Simulation summary

Ag(001)/Y2O3(110) interface
functional: r2SCAN+rVV10 with HSE06 band edges
barrier height Φ_Bn: 2.69 eV

h-BN (P63/mmc), Al on B's site next to N on B's site
functional: HSE06
remark: some electrons of Al_B–N_B(-2) may be the host's own; the host may rearrange around Al_B–N_B(-2); shallow levels aren't counted
minimum stable defect charge q: -2 e

orthorhombic strontium calcium arsenide Sr2CaAs2 (Ibam, orthorhombic)
functional: r2SCAN + SOC
S_undoped(900 K): 38 μV K⁻¹

monoclinic barium lanthanum molybdenum oxide Ba2LaMoO6 (31-1) (C2/m, monoclinic), O-terminated, with O and O beneath
functional: r2SCAN+U
outward displacement of the outermost O atoms relative to the slab centre: -0.43 Å

orthorhombic barium tantalum oxide Ba5Ta4O14 (Amm2, orthorhombic)
functional: r2SCAN
bulk elastic modulus: 132 GPa

monoclinic lithium zinc hydride Li4ZnH6 (Cc, monoclinic)
functional: r2SCAN + SOC
electronic band gap at the r2SCAN+SOC level: 4.62 eV

LiAc2RuO6 (C2/m)
functional: r2SCAN
net magnetization: 0.0 μB/atom

orthorhombic intermetallic ZrTi5Fe6 (Cmmm, orthorhombic)
functional: r2SCAN
net magnetization: 0.0 μB/atom